{"compound": "tetragonal Zr₄O₅N", "space_group": "P-42m, #111", "method": "r2SCAN", "spin polarisation of the current, negative for the minority spin [%]": 0.00, "lowest plasma frequency of any direction [eV]": 1.85, "highest plasma frequency of any direction [eV]": 3.39, "resistivity times mean free path [10⁻¹⁶ Ω m²]": 23.5, "resistivity times mean free path, along the best axis [10⁻¹⁶ Ω m²]": 18.4, "resistivity times mean free path, along the worst axis [10⁻¹⁶ Ω m²]": 52.9}
{"compound": "hexagonal TaBeSi", "space_group": "P6₃/mmc, #194", "method": "r2SCAN", "spin polarisation of the current, negative for the minority spin [%]": 0.00, "lowest plasma frequency of any direction [eV]": 5.42, "highest plasma frequency of any direction [eV]": 6.25, "resistivity times mean free path [10⁻¹⁶ Ω m²]": 11.5, "resistivity times mean free path, along the best axis [10⁻¹⁶ Ω m²]": 10.2, "resistivity times mean free path, along the worst axis [10⁻¹⁶ Ω m²]": 12.4}
{"compound": "orthorhombic Y₅Si₂Sb₂", "space_group": "Cmce, #64", "method": "r2SCAN", "spin polarisation of the current, negative for the minority spin [%]": 0.00, "lowest plasma frequency of any direction [eV]": 1.43, "highest plasma frequency of any direction [eV]": 2.20, "resistivity times mean free path [10⁻¹⁶ Ω m²]": 33.8, "resistivity times mean free path, along the best axis [10⁻¹⁶ Ω m²]": 28.8, "resistivity times mean free path, along the worst axis [10⁻¹⁶ Ω m²]": 50.3}
{"compound": "Sc2GeN", "space_group": "P63/mmc", "method": "r2SCAN", "spin polarisation of the current, negative for the minority spin [%]": 0.00, "lowest plasma frequency of any direction [eV]": 1.82, "highest plasma frequency of any direction [eV]": 4.78, "resistivity times mean free path [10⁻¹⁶ Ω m²]": 19.2, "resistivity times mean free path, along the best axis [10⁻¹⁶ Ω m²]": 13.9, "resistivity times mean free path, along the worst axis [10⁻¹⁶ Ω m²]": 83.8}